Task: estimate the r2SCAN result for lanthanum ruthenium silicide (LaRuSi3) in I4mm.
Answer: shortest Ru–Si distance 2.37 angstrom and shortest La–Si distance 3.12 angstrom

Q: What does r2SCAN+U shifted to the HSE06 gap give for potassium thallium nickel fluoride (K3Tl3NiF8) in R-3m?
A: The n_∞ is 1.67, the high-frequency dielectric constant ε_∞ is 2.81, the refractive index at 589 nm is 1.71, the optical birefringence (λ → ∞) is 0.031, the optical anisotropy Δn (589 nm) is 0.045 and the V-number is 24.

Q: What does r2SCAN and r2SCAN+rVV10 give for bismuth indium telluride (BiInTe) in Pnma?
A: The high-frequency dielectric constant ε_∞ is 14.5, the ionic permittivity is 3.83, the index of refraction is 3.80, the refractive index anisotropy (Δn) is 0.652, the optical reflectivity at photon energies below E_g is 0.341 and the electronic contribution to the polarizability is 20.2 Å³ per formula unit.

Task: estimate the r2SCAN result for manganese iridium sulfide (Mn2IrS4) in P4122.
Answer: E_f -0.81 eV/atom

Task: estimate the LAK result for rubidium mercury bismuth chloride (RbHgBiCl6) in P312.
Answer: average electron effective mass 1.00 m0

Q: What does r2SCAN+rVV10 give for Pb3CdSSe3 in Imm2 (-0.5% biaxial strain in the (001) plane)?
A: The lowest Γ-point phonon frequency excluding acoustic modes (imaginary reported as negative) is 28.97 cm-1.

Task: estimate the r2SCAN result for MgZrPd2 intermetallic in I4mm.
Answer: calculated electronic band gap 0.00 eV

Q: What does r2SCAN+rVV10 give for Re2O13S2 in Pbcm?
A: The shortest S–O distance is 1.41 angstrom and the shortest Re–O distance is 1.67 angstrom.